1. ZrMoS4, sheet, +2% biaxial strain in its plane: PBE E_vac − E_VBM 6.2 eV
2. 3R-MoSe2 [R3m], sheet, 3 layers: SevenNet-l3i5+D3(BJ) (machine-learned potential) energy of cleavage 0.6 J/m2